Simulation summary

the RPA on the spins' coupling (on r²SCAN+U's orbitals) predicts that MnP4O11 [P21/c] (remark: too small to rank the orders) has an E$_{AFM}$ − E$_{FM}$ (RPA) of 0.0 meV per magnetic atom.